First-principles data

| Crystal | Space group | System | Functional | Remark | Result | experimental value |
|---|---|---|---|---|---|---|
| Rh2BaO6 | P-31m | - | PBEsol+DMFT | - | γ_el 10.512 mJ/(mol K²) | - |
| YPd2In3 | Immm | - | DFT-r2SCAN | - | formation energy relative to the convex hull 64 meV atom⁻¹; E_coh per atom 3.90 eV per atom; density of states at the Fermi level 0.49 per eV per atom; band-structure Sommerfeld coefficient γ_band 6.96 mJ/(mol K²); density ρ 8.31 g/cm³ | - |
| Zr2Ir3Si | R-3m | - | DFT-r2SCAN | - | formation energy relative to the convex hull 46 meV atom⁻¹; E_coh per atom 7.22 eV per atom; density of states at the Fermi level 0.48 per eV per atom; band-structure Sommerfeld coefficient γ_band 6.72 mJ/(mol K²); density ρ 13.48 g/cm³; heat of formation with spin-orbit effects included -0.984 eV per atom | - |
| NbMn3Li4S8 | R-3m | - | DFT-r2SCAN | - | formation energy relative to the convex hull 35 meV atom⁻¹; E_coh per atom 4.10 eV per atom; density of states at the Fermi level 0.28 per eV per atom; band-structure Sommerfeld coefficient γ_band 10.6 mJ/(mol K²); density ρ 3.33 g/cm³ | - |
| La3Zn11 | Immm | - | DFT-r2SCAN | - | formation energy relative to the convex hull 24 meV atom⁻¹; E_coh per atom 2.35 eV per atom; density of states at the Fermi level 0.49 per eV per atom; band-structure Sommerfeld coefficient γ_band 16.1 mJ/(mol K²); density ρ 6.99 g/cm³ | - |
| W2VSe4Te2 | P3m1 | - | PBEsol+DMFT | - | γ_el 25.425 mJ/(mol K²) | - |
| NiCo | R-3m | at 9 GPa | PBEsol+DMFT | - | γ_el 30.38 mJ/(mol K²) | - |
| infinite-layer CuSrO2 | - | +1.5% uniaxial strain along [100] | PBEsol+DMFT | - | γ_el 2.684 mJ/(mol K²) | - |
| Tm5Co4Ge10 | P4/mbm | - | DFT-r2SCAN | - | formation energy relative to the convex hull 0.0 meV atom⁻¹; density of states at the Fermi level 0.44 per eV per atom; band-structure Sommerfeld coefficient γ_band 19.8 mJ/(mol K²); density ρ 9.20 g/cm³ | - |
| Rh9RuCr2 | P4/mmm | - | DFT-r2SCAN | - | formation energy relative to the convex hull 14 meV atom⁻¹; E_coh per atom 5.28 eV per atom; density of states at the Fermi level 0.93 per eV per atom; band-structure Sommerfeld coefficient γ_band 26.3 mJ/(mol K²); density ρ 11.5 g/cm³ | - |
| Al2CaO4 | P2_1/m | - | r²SCAN, harmonic | - | upper bound over lower bound of the lowest forbidden phonon frequency range (DFT-r2SCAN, 1 if there is none) 1; zero-point vibrational energy (ZPVE) from the r2SCAN meta-GGA 82.7 meV atom⁻¹; vibrational entropy S_vib at 298 K (r2SCAN) 89.6 J/(mol K) | Al2CaO4 (P21/c): standard entropy 114.2 J/(mol K) (298.15 K) |
| V2CoSi2 | P4/mbm | - | PBEsol+DMFT | - | γ_el 31.065 mJ/(mol K²) | - |
| SnBa4SbO | Cmcm | - | r²SCAN+rVV10 | - | formation energy relative to the convex hull 82 meV atom⁻¹; E_coh per atom 4.12 eV per atom; density of states at the Fermi level 0.43 per eV per atom; band-structure Sommerfeld coefficient γ_band 7.14 mJ/(mol K²); density ρ 5.26 g/cm³; heat of formation with spin-orbit effects included -1.552 eV per atom | - |
| bixbyite Al2O3 | - | - | harmonic phonons in HSE06 (as a correction to r²SCAN's) | - | upper-to-lower edge frequency ratio of the lowest phonon band gap (HSE06, 1 if no gap) 1; HSE06 zero-point energy 91.8 meV atom⁻¹; vibrational entropy at 298 K (HSE06) 53.0 J/(mol K); heat capacity at 298 K in the harmonic approximation (HSE06) 79.5 J/(mol K) | Al2O3 (phase not stated): standard entropy 50.9 J/(mol K) (298 K), heat capacity 79 J/(mol K) |
| NbW2Ta2 | I4mm | - | PBEsol+DMFT | - | γ_el 10.625 mJ/(mol K²) | - |
| In10Ge21Sb29Se40 glass (at.%) | - | - | r²SCAN+rVV10 | a learned potential made the glass | phonon entropy at 300 K 5.21 k_B per atom; ZPE 23.1 meV atom⁻¹ | - |
| Ga2ZnSe2S2 | C2 | - | DFT-r2SCAN | - | constant-volume heat capacity at 50 K 47.6 J/(mol K); constant-volume heat capacity at 100 K 98.7 J/(mol K); constant-volume heat capacity at 200 K 145.6 J/(mol K); constant-volume heat capacity at 298 K 160.3 J/(mol K); constant-volume heat capacity at 600 K 170.8 J/(mol K); constant-volume heat capacity at 1000 K 172.9 J/(mol K) | - |
| Ti4N | Cmmm | - | DFT-r2SCAN | - | formation energy relative to the convex hull 32 meV atom⁻¹; E_coh per atom 5.55 eV per atom; density of states at the Fermi level 0.51 per eV per atom; band-structure Sommerfeld coefficient γ_band 6.05 mJ/(mol K²); density ρ 4.68 g/cm³ | - |
| GaBaPO | P3m1 | - | DFT-r2SCAN | - | S_vib(50 K) 16.0 J/(mol K); S_vib(100 K) 42.8 J/(mol K); S_vib(200 K) 88.4 J/(mol K); S_vib(298 K) 122.0 J/(mol K); S_vib(600 K) 187.2 J/(mol K); S_vib(1000 K) 237.2 J/(mol K) | - |
| TiSeTe | P2_1/m | - | PBEsol+DMFT | - | γ_el 2.697 mJ/(mol K²) | - |
| B4PAs2Sb | Pmm2 | - | DFT-r2SCAN | - | minimum optical phonon frequency ω_min at the Γ point (imaginary modes negative) 142.1 cm⁻¹; α_V/3 (300 K) 4.071 10⁻⁶/K; thermodynamic Grüneisen parameter γ_th at 300 K 0.838; constant-pressure heat capacity at 300 K 135.92 J/(mol K); entropy at 298.15 K 122.00 J/(mol K) | - |
| In2O3-Ga2O3-SnO2 glass (molar ratio 60:21.8:18.2) | - | - | r²SCAN+rVV10 | a learned potential made the glass | phonon entropy at 300 K 2.57 k_B per atom; ZPE 63.4 meV atom⁻¹ | - |
| InAg2Dy | Fm-3m | - | DFT-r2SCAN | - | constant-volume heat capacity at 50 K 57.2 J/(mol K); constant-volume heat capacity at 100 K 84.8 J/(mol K); constant-volume heat capacity at 200 K 95.6 J/(mol K); constant-volume heat capacity at 298 K 98.0 J/(mol K); constant-volume heat capacity at 600 K 99.2 J/(mol K); constant-volume heat capacity at 1000 K 99.6 J/(mol K) | - |
| V5Ge3 | P6_3/mcm | -2% uniaxial strain along [1-100] | PBEsol+DMFT | - | γ_el 29.912 mJ/(mol K²) | - |